Calculated properties

formula	space group	functional	remark	result
K2NbCl6	P4/mnc, #128	PBEsol+U	has imaginary modes	static dielectric constant κ 9.4
NbPd9In2	P4/mmm, #123	DFT (r2SCAN)	-	occupation n_4d per Nb atom 3.9; normalized first moment of the occupied Nb 4d projected density of states about E_F -3.23 eV; occupation n_4d per Pd atom 9.3; normalized first moment of the occupied Pd 4d projected density of states about E_F -2.82 eV; occupation n_5s per In atom 1.2; normalized first moment of the occupied In 5s projected density of states about E_F -5.79 eV